First-principles data

Compound & Symmetry & Method & Result & lab value \\
\hline
PdPt2P & Cmcm, orthorhombic & r2SCAN & energy above hull 34 meV/atom; cohesive energy 5.11 eV/atom; states at Fermi level 0.30 per eV per atom; unenhanced Sommerfeld coefficient 2.88 mJ/(mol K²); density 14.53 g/cm³; formation energy with spin-orbit coupling -0.370 eV/atom & - \\
Th5Pa3N8 & R-3m, rhombohedral & r2SCAN & energy above hull 3 meV/atom; cohesive energy 7.20 eV/atom; states at Fermi level 0.48 per eV per atom; unenhanced Sommerfeld coefficient 18.1 mJ/(mol K²); density 12.44 g/cm³; formation energy with spin-orbit coupling -1.756 eV/atom & - \\
UIr3B2 & P6/mmm, hexagonal & r2SCAN & energy above hull 0.0 meV/atom; cohesive energy 7.15 eV/atom; states at Fermi level 0.37 per eV per atom; unenhanced Sommerfeld coefficient 5.28 mJ/(mol K²); density 17.1 g/cm³; formation energy with spin-orbit coupling -0.612 eV/atom & UIr3B2 (phase not stated): Sommerfeld coefficient = 64.2 mJ/(mol K²) (low-temperature specific heat) \\
InNb6S8 & P-3, trigonal & r2SCAN & energy above hull 0.0 meV/atom; cohesive energy 5.53 eV/atom; states at Fermi level 0.19 per eV per atom; unenhanced Sommerfeld coefficient 6.9 mJ/(mol K²); density 5.60 g/cm³ & - \\
Ti3CrIn2C2 & P3m1, trigonal & r2SCAN & energy above hull 70 meV/atom; cohesive energy 5.29 eV/atom; states at Fermi level 0.29 per eV per atom; unenhanced Sommerfeld coefficient 5.44 mJ/(mol K²); density 6.37 g/cm³ & - \\
Eu2BiS4 & Pnma & r2SCAN & energy above hull 0.0 meV/atom; cohesive energy 4.28 eV/atom; states at Fermi level 1.13 per eV per atom; unenhanced Sommerfeld coefficient 18.69 mJ/(mol K²); density 6.22 g/cm³; formation energy with spin-orbit coupling -1.601 eV/atom & - \\
RhAuBi2 & P-3m1, trigonal & r2SCAN & energy above hull 54 meV/atom; cohesive energy 3.47 eV/atom; states at Fermi level 0.57 per eV per atom; unenhanced Sommerfeld coefficient 5.36 mJ/(mol K²); density 12.71 g/cm³; formation energy with spin-orbit coupling -0.048 eV/atom & - \\
V4Pd5Pt4 & I4/m, tetragonal & r2SCAN & energy above hull 64 meV/atom; cohesive energy 5.16 eV/atom; states at Fermi level 0.77 per eV per atom; unenhanced Sommerfeld coefficient 23.8 mJ/(mol K²); density 13.26 g/cm³; formation energy with spin-orbit coupling -0.393 eV/atom & - \\